SmRh5 in P6/mmm was studied in DFT-PBE, where its volume of the conventional unit cell equals 103.4 Å³ and its number of atoms in the cell equals 6.
Pb2MnO4 in P-421c was studied in vdW-DF3-opt2, where its volume of the conventional unit cell equals 847.3 Å³, its number of atoms in the cell equals 56 and its volume per atom equals 15.13 Å³.